Li2C2 [Immm] by r²SCAN + SOC → SOC-corrected r2SCAN band gap 3.76 eV